crystal	space group	case	method	remark	maximum effective mass of holes over all directions with the HSE06 hybrid functional [m_0]
CaCl2CsI	Cmcm	carriers: both	a calculation of masses (PBEsol's bands fitted to HSE06's, with spin-orbit coupling only for holes)	or more	50